First-principles data

| crystal | symmetry | method | result |
|---|---|---|---|
| SnSi2Ge3 | Imm2 | PET-OMat-S (machine-learned potential) | unit cell volume (12 atoms) 291.0 Å³ |
| Ag4BC | P4/mmm | PBEsol | unit cell volume (Z = 1) 84.67 Å³ |
| In2Se | P-3m1 | PBEsol | cell volume V 78.12 Å³; number of formula units Z 1 |
| Ni3Pd3InSn | Pm | PBEsol | cell volume 113.3 Å³; number of atoms in the cell 8 |